Simulation summary

hexagonal PaNb3O10 (P6/mmm, hexagonal) | r2SCAN+rVV10 | volume of the unit cell 186.2 Å³ | number of formula units Z 1
tetragonal GdNb2Al4 (I4/mmm, tetragonal) | DFT (PBEsol) | volume of the unit cell 255.6 Å³ | number of formula units Z 2
Ta2Co (I4/mcm) | hybrid DFT (HSE06) | volume of the unit cell 182.8 Å³ | number of atoms in the cell 12
trigonal CuNb2CS2 (P3m1, trigonal) | DFT (PBEsol) | volume of the unit cell 85.56 Å³ | number of atoms in the cell 6